{"formula": "CaPAsO6", "sg": "P312", "xc": "HSE06", "unit-cell volume (9 atoms) [Å³]": 96.82}
{"formula": "ZrTaSi2", "sg": "Immm", "xc": "PBE", "unit cell volume [Å³]": 136.1, "number of formula units Z": 2}
{"formula": "BiSb3S2Te4", "sg": "Cm", "xc": "MACE-MPA-0 (machine-learned potential)", "unit cell volume [Å³]": 676.3, "number of formula units Z": 2}
{"formula": "UZrN2", "sg": "R-3m", "xc": "r²SCAN+rVV10", "cell volume V (hexagonal axes) [Å³]": 158.9, "number of formula units Z": 3}
{"formula": "Ti7NbN8", "sg": "Fm-3m", "xc": "r²SCAN+rVV10", "unit cell volume [Å³]": 613.8, "number of atoms in the cell": 64, "volume per atom [Å³]": 9.590}
{"formula": "Sc2CdN", "sg": "Pmmn", "xc": "r2SCAN", "volume of the unit cell (Z = 2) [Å³]": 133.4, "volume per atom [Å³]": 16.67}
{"formula": "perovskite KZnF3", "xc": "PBEsol", "unit cell volume (Z = 1) [Å³]": 66.84, "volume per atom [Å³]": 13.37}
{"formula": "Ag", "sg": "Fm-3m", "xc": "EAM (force field)", "cell volume V (4 atoms) [Å³]": 68.42, "volume per atom [Å³]": 17.10}
{"formula": "NaLiTaNbO6", "sg": "Cm", "xc": "SevenNet-0+D3(BJ) (machine-learned potential)", "unit-cell volume [Å³]": 309.8, "number of formula units Z": 2}
{"formula": "Ga6Te4SeS", "sg": "Cm", "xc": "rVV10", "unit cell volume [Å³]": 696.4, "number of formula units Z": 2}
{"formula": "cubic AlP", "xc": "GFN1-xTB (tight binding)", "unit-cell volume [Å³]": 172.0, "number of atoms in the cell": 8, "volume per atom [Å³]": 21.50}
{"formula": "Cu2SiTe3", "sg": "Imm2", "xc": "MACE-MPA-0 (machine-learned potential)", "cell volume (12 atoms) [Å³]": 321.7}
{"formula": "Tl2CoCr2Se6", "sg": "C2/m", "xc": "r2SCAN", "unit-cell volume (Z = 2) [Å³]": 520.5}
{"formula": "Pb4CdTe3Se2", "sg": "C2/m", "xc": "LDA", "volume of the unit cell [Å³]": 580.9, "number of atoms in the cell": 20}
{"formula": "SrLa2Nb2O9", "sg": "I4/mmm", "xc": "r2SCAN", "cell volume (28 atoms) [Å³]": 390.9}
{"formula": "TiOsP", "sg": "Pnma", "xc": "PBE", "unit cell volume (12 atoms) [Å³]": 168.7}
{"formula": "BaAuP", "sg": "I41md", "xc": "vdW-DF2", "remark": "doubtful: this method may have relaxed the cell to another structure than the given one", "cell volume V (12 atoms) [Å³]": 356.4, "volume per atom [Å³]": 29.70}
{"formula": "SbGaP2", "sg": "P3m1", "xc": "PBEsol", "conventional cell volume [Å³]": 100.1, "number of atoms in the cell": 4}
{"formula": "Pr12N7F2", "sg": "C2/m", "xc": "r2SCAN", "cell volume (42 atoms) [Å³]": 876.5}
{"formula": "PbZn3Se2Te2", "sg": "R3m", "xc": "PET-MAD-S 1.6 (machine-learned potential)", "unit cell volume (hexagonal axes, 24 atoms) [Å³]": 725.6}
{"formula": "Rb3LaCl6", "sg": "C2/m", "xc": "r2SCAN", "volume of the unit cell [Å³]": 747.0, "number of atoms in the cell": 20}
{"formula": "BaMgHg2Al2", "sg": "P-3m1", "xc": "r2SCAN", "unit cell volume [Å³]": 149.7, "number of atoms in the cell": 6}
{"formula": "MgHgF4", "sg": "Cmmm", "xc": "SevenNet-l3i5 (machine-learned potential)", "volume of the unit cell [Å³]": 171.7, "number of formula units Z": 2}
{"formula": "HfTaSi3Ge", "sg": "Cm", "xc": "PBEsol", "volume of the unit cell [Å³]": 375.5, "number of formula units Z": 4}
{"formula": "alpha-BeO", "xc": "PBE", "conventional cell volume (4 atoms) [Å³]": 28.11, "volume per atom [Å³]": 7.027}
{"formula": "MnRhAsBi", "sg": "P3m1", "xc": "PBE", "unit-cell volume (4 atoms) [Å³]": 79.85, "volume per atom [Å³]": 19.96}
{"formula": "CdGa4As4Se", "sg": "R3m", "xc": "PBEsol", "unit-cell volume (hexagonal axes) [Å³]": 708.4, "number of formula units Z": 3}
{"formula": "YScGa2N4", "sg": "P4mm", "xc": "r2SCAN", "cell volume (8 atoms) [Å³]": 92.61, "volume per atom [Å³]": 11.58}
{"formula": "Ge3As4", "sg": "P31c", "xc": "PBEsol", "cell volume [Å³]": 680.9, "number of atoms in the cell": 28, "volume per atom [Å³]": 24.32}
{"formula": "zinc-blende ZnSe", "sg": "F-43m", "xc": "PW91", "unit cell volume [Å³]": 187.2, "number of atoms in the cell": 8}
{"formula": "ErCu4Zn", "sg": "F-43m", "xc": "HISS", "cell volume (Z = 4) [Å³]": 355.5}
{"formula": "AlSiS", "sg": "R-3m", "xc": "r²SCAN+D4", "volume of the conventional unit cell (hexagonal axes) [Å³]": 386.1, "number of atoms in the cell": 18}